Computed values

Q: What does r²SCAN give for LuTaN2 (space group P63/mmc)?
A: The total magnetic moment is 0.00 μB per formula unit.

Task: estimate the HSE06+D3 result for BeHg3Se4 (space group I-42m).
Answer: total magnetic moment 0.00 μB per formula unit

Q: What does N12 give for FePt2Zn (space group P4/mmm)?
A: The total magnetic moment is 3.35 μB per formula unit.

Q: What does RPBE give for CoCu5 (space group P2/m) (remark: another spin order may be lower)?
A: The total magnetic moment is 1.40 μB per formula unit.

Task: estimate the r2SCAN+rVV10 result for Y2Te3 (space group C2/m).
Answer: total magnetic moment 0.00 μB per formula unit

Q: What does r2SCAN+rVV10 give for Cd2TeS (space group Pmc21)?
A: The total magnetic moment is 0.00 μB per formula unit.

Task: estimate the r2SCAN+rVV10 result for HgMg2O3 (space group P-1).
Answer: total magnetic moment 0.00 μB per formula unit

Task: estimate the r²SCAN result for SnZnEu (space group P6_3/mmc).
Answer: total magnetic moment 7.01 μB per formula unit

Task: estimate the PBEsol+SOC result for PrTeCl (space group P4/nmm) (remark: other calculations of this phase find no net moment).
Answer: total magnetic moment 1.98 μB per formula unit

Task: estimate the r²SCAN result for FeCoNi4 (space group Pmm2) (remark: another spin order may be lower).
Answer: total magnetic moment 7.58 μB per formula unit

Task: estimate the r2SCAN+rVV10 result for Cd3TeS2 (space group Cc).
Answer: total magnetic moment 0.00 μB per formula unit

Q: What does PBEsol give for Ru3MnSi4 (space group R3) (remark: the magnetic order is undecided)?
A: The total magnetic moment is 0.73 μB per formula unit.

Q: What does r2SCAN+U give for Cs2CuFeF6 (space group I4/mmm)?
A: The total magnetic moment is 0.00 μB per formula unit.

Task: estimate the r2SCAN+U result for TiMgTeO6 (space group P4_2nm).
Answer: total magnetic moment 0.00 μB per formula unit

Task: estimate the r2SCAN+U result for CrNiO4 (space group Cmcm).
Answer: total magnetic moment 0.00 μB per formula unit

Task: estimate the PBE+U result for Ni6BiPO12 (space group F-43m) (remark: another spin order may be lower).
Answer: total magnetic moment 10.0 μB per formula unit

Q: What does r²SCAN give for BiLuCl6 (space group C2)?
A: The total magnetic moment is 0.00 μB per formula unit.

Task: estimate the r²SCAN result for Ba3N2 (space group R-3c).
Answer: total magnetic moment 0.00 μB per formula unit

Task: estimate the r²SCAN result for Mn6AlGe (space group P4/mmm).
Answer: total magnetic moment 5.5 μB per formula unit

Task: estimate the HSE06 result for V2Dy2O7 (space group Fd-3m) (remark: 4f moments left out).
Answer: total magnetic moment 2.00 μB per formula unit

Task: estimate the r²SCAN result for CoZr2Ge2 (space group C2/m).
Answer: total magnetic moment 0.00 μB per formula unit

Q: What does r²SCAN give for RuMgP (space group Pnma)?
A: The total magnetic moment is 0.00 μB per formula unit.

Task: estimate the r²SCAN result for BiHgBaK (space group P4/nmm).
Answer: total magnetic moment 0.00 μB per formula unit

Task: estimate the HSE06 result for Hf4Mn2Fe3Co3 (space group R-3m) (remark: another spin order may be lower).
Answer: total magnetic moment 13.51 μB per formula unit

Task: estimate the r²SCAN result for Pt4Co3 (space group I4/mmm).
Answer: total magnetic moment 7.4 μB per formula unit

Q: What does r2SCAN+rVV10 give for MnBaSiSe4 (space group P2_1/m)?
A: The total magnetic moment is 0.00 μB per formula unit.

Task: estimate the BEEF-vdW result for B2 RhSm (remark: other calculations of this phase find no net moment).
Answer: total magnetic moment 5.55 μB per formula unit

Task: estimate the r²SCAN result for Ni6Fe5Si (space group C2/m).
Answer: total magnetic moment 17.99 μB per formula unit

Q: What does PBEsol+SOC give for Ir4Fe (space group R-3m) (remark: another spin order may be lower)?
A: The total magnetic moment is 2.52 μB per formula unit.

Task: estimate the r2SCAN+rVV10 result for CaGeI4 (space group P2_1/m).
Answer: total magnetic moment 0.00 μB per formula unit

Task: estimate the PBE result for PdFe2 (space group P-3m1) (remark: another spin order may be lower).
Answer: total magnetic moment 5.92 μB per formula unit

Q: What does r2SCAN+rVV10 give for Co2Ni5Na2O14 (space group C2)?
A: The total magnetic moment is 0.00 μB per formula unit.